- V₂CoRu in P4/mmm: DFT-HSE06 cell volume V (4 atoms) 51.32 Å³, volume per atom 12.83 Å³